Calculated properties

beta-yttrium fluorosulfide | HSE06 | conventional cell volume (12 atoms) 237.0 Å³ | volume per atom 19.75 Å³
orthorhombic Lu2TiO5 (Cmcm, orthorhombic) | HSE06+D3 | conventional cell volume 435.5 Å³ | number of formula units Z 4 | volume per atom 13.61 Å³
Zr3Ni4Ge2Si2 (Immm) | HSE06 | conventional cell volume (Z = 2) 317.7 Å³
ZnPbNP (P3m1) | PBEsol | conventional cell volume 75.17 Å³ | number of atoms in the cell 4
tetragonal Zr5MoSi4 (P4/m, tetragonal) | vdW-DF3-opt1 | conventional cell volume (10 atoms) 176.4 Å³
W2MoSe6 (P-6m2) | r2SCAN+D3(BJ) | conventional cell volume 190.0 Å³ | number of atoms in the cell 9 | volume per atom 21.12 Å³
BeZnO2 (I-42d) | r2SCAN | conventional cell volume 144.2 Å³ | number of atoms in the cell 16
tetragonal BeSiN2 (beryllium silicon nitride) (I-42d, tetragonal) | r2SCAN | conventional cell volume 276.2 Å³ | number of formula units Z 8
orthorhombic In3NP2 (C222, orthorhombic) | PBEsol | conventional cell volume 519.7 Å³ | number of atoms in the cell 24
rhombohedral CsRbK2BeAs2 (R3m, rhombohedral) | r2SCAN | conventional cell volume (hexagonal axes, 21 atoms) 798.5 Å³
tetragonal In2PN (P-4m2, tetragonal) | r2SCAN | conventional cell volume 80.91 Å³ | number of formula units Z 1 | volume per atom 20.23 Å³
Cs2TeO4 (I4/mmm) | mBEEF | conventional cell volume (14 atoms) 267.4 Å³
trigonal Ti5NbAl2C4 (P3m1, trigonal) | SevenNet-l3i5 (machine-learned potential) | conventional cell volume 155.2 Å³ | number of atoms in the cell 12 | volume per atom 12.93 Å³
Au2GeS3 (Cc) | MACE-MPA-0 (machine-learned potential) | conventional cell volume 585.9 Å³ | number of atoms in the cell 24
monoclinic Pb2As2S5 (P2_1, monoclinic) | r2SCAN+rVV10 | conventional cell volume 1711 Å³ | number of formula units Z 8
TeO3 (Pnma) | r2SCAN+rVV10 | conventional cell volume 185.3 Å³ | number of formula units Z 4 | volume per atom 11.58 Å³
orthorhombic Ga3Br5 (Cmcm, orthorhombic) | r2SCAN+rVV10 | conventional cell volume 978.6 Å³ | number of atoms in the cell 32
rock-salt vanadium monoxide (Fm-3m, cubic) | LDA | conventional cell volume (Z = 4) 68.48 Å³ | volume per atom 8.560 Å³
trigonal Pt2InSe3 (P-3m1, trigonal) | r2SCAN | conventional cell volume 260.3 Å³ | number of atoms in the cell 12
tetragonal NaBaAgSnSe4 (I-4, tetragonal) | r2SCAN+rVV10 | conventional cell volume 456.6 Å³ | number of atoms in the cell 16
orthorhombic HfSi2O6 (C222, orthorhombic) | SevenNet-0 (machine-learned potential) | conventional cell volume (Z = 2) 311.8 Å³
orthorhombic In5N2As3 (Imm2, orthorhombic) | PBEsol | conventional cell volume (20 atoms) 444.6 Å³ | volume per atom 22.23 Å³
trigonal ScCu2InO4 (P-3m1, trigonal) | PBE | conventional cell volume 109.4 Å³ | number of atoms in the cell 8 | volume per atom 13.67 Å³
cubic MnZn3O4 (P-43m, cubic) | r2SCAN | conventional cell volume (8 atoms) 97.07 Å³
orthorhombic CoPt3Si8 (Pmmm, orthorhombic) | PBEsol | conventional cell volume 179.8 Å³ | number of formula units Z 1
trigonal U4ReOsAl6 (P-3m1, trigonal) | rVV10 | conventional cell volume (12 atoms) 224.7 Å³
monoclinic NaAgZn2Br6 (C2/c, monoclinic) | r2SCAN+rVV10 | conventional cell volume (Z = 4) 1108 Å³ | volume per atom 27.71 Å³
Ga2AlSbAs2 (Imm2) | PBEsol | conventional cell volume 298.5 Å³ | number of atoms in the cell 12
BaPbHf2O6 (Pmm2) | MACE-MPA-0 (machine-learned potential) | conventional cell volume (Z = 1) 147.6 Å³
SrSbF (P21/m) | r2SCAN+rVV10 | conventional cell volume 149.9 Å³ | number of formula units Z 2 | volume per atom 24.99 Å³
K2H4SnS2O10 (P-1) | MACE-MPA-0 (machine-learned potential) | conventional cell volume (Z = 1) 269.0 Å³
rhombohedral BaAl2B2O7 (R32, rhombohedral) | optB88-vdW | conventional cell volume (hexagonal axes, Z = 3) 546.0 Å³